formula	symmetry	functional	result
Ga5P2AsBi2	C2	optPBE-vdW	unit cell volume 522.7 Å³; number of formula units Z 2
Th5Ca2Si12	P6/mmm	r2SCAN+rVV10	volume of the conventional unit cell 416.5 Å³; number of formula units Z 1
CrP5O15	P21/m	r2SCAN+U+rVV10	cell volume V 567.4 Å³; number of atoms in the cell 42
V12O29	P1	r²SCAN	cell volume 958.6 Å³; number of atoms in the cell 82
AuTlS2	P4/mbm	r2SCAN+rVV10	conventional cell volume (8 atoms) 193.8 Å³
Zr6In3N4	P6_3/mmc	r²SCAN	unit cell volume (Z = 2) 424.1 Å³
HgBr	I4_1/amd	PBEsol+D3(BJ)	volume of the conventional unit cell (16 atoms) 426.2 Å³; volume per atom 26.64 Å³
BeLiP	P6_3mc	HSE06	volume of the unit cell (Z = 2) 71.10 Å³; volume per atom 11.85 Å³
Mo2ZrN3	P-6m2	GGA-PBEsol	unit cell volume 124.9 Å³; number of atoms in the cell 12
Mo3Ta2	I4/mmm	r2SCAN+D3(BJ)+SOC	cell volume V (10 atoms) 162.2 Å³
Mg2ZnO3	P-3m1	rigid-ion Morse (force field)	volume of the unit cell (Z = 1) 56.20 Å³; volume per atom 9.366 Å³
V2Cu2O6Te	C2/m	PBE+U	unit cell volume (22 atoms) 313.1 Å³; volume per atom 14.23 Å³
Al3In3AuCuCo2	Pm	PET-OMat-S (machine-learned potential)	volume of the conventional unit cell (Z = 1) 174.0 Å³
YLa4Te7	Cm	r2SCAN+rVV10	cell volume 849.1 Å³; number of atoms in the cell 24; volume per atom 35.38 Å³
CsF2	I4/mmm	r²SCAN	unit cell volume 127.3 Å³; number of formula units Z 2
Sc2InGa2N5	R3m	PET-OMat-S (machine-learned potential)	unit-cell volume (hexagonal axes) 334.0 Å³; number of formula units Z 3; volume per atom 11.13 Å³
schafarzikite (FeSb2O4)	-	LAK	cell volume 461.7 Å³; number of formula units Z 4
IrTa2	I4/mmm	MS2	conventional cell volume 98.76 Å³; number of atoms in the cell 6
NaAu3Ge	Pa-3	r²SCAN	unit cell volume 751.2 Å³; number of atoms in the cell 40; volume per atom 18.78 Å³
LiF	Amm2	r2SCAN+rVV10	unit cell volume (160 atoms) 1494 Å³
VReS4	P-6m2	PBE+D3(BJ)	cell volume V 97.04 Å³; number of formula units Z 1
C	Fd-3m	GGA-PBEsol	unit cell volume (8 atoms) 44.88 Å³
Rh9WV2	R-3m	r²SCAN	cell volume V (hexagonal axes, 36 atoms) 491.8 Å³; volume per atom 13.66 Å³
GaKF4	I-4m2	PET-MAD-S 1.6 (machine-learned potential)	volume of the conventional unit cell (Z = 2) 188.4 Å³
Hg3As2O6	P-31m	r²SCAN	volume of the conventional unit cell (Z = 1) 212.3 Å³
VScTe4	P-6m2	PBE+D3(BJ)	cell volume (Z = 1) 155.8 Å³; volume per atom 25.97 Å³
Pb2SeTe	R-3m	GGA-PBEsol	volume of the unit cell (hexagonal axes) 367.8 Å³; number of formula units Z 3; volume per atom 30.65 Å³
TiPb2O5	Ima2	r²SCAN	unit cell volume 876.8 Å³; number of atoms in the cell 64
Ga2Al2PAs3	Amm2	GFN1-xTB (tight binding)	cell volume V 359.5 Å³; number of formula units Z 2
rock-salt CsH	Fm-3m	rev-vdW-DF2	cell volume V 251.3 Å³; number of formula units Z 4
Ga16Ir15	Fm-3m	r²SCAN	cell volume V 1747 Å³; number of formula units Z 4
Al2Cu4La3	C2/m	r²SCAN	conventional cell volume (18 atoms) 383.8 Å³; volume per atom 21.32 Å³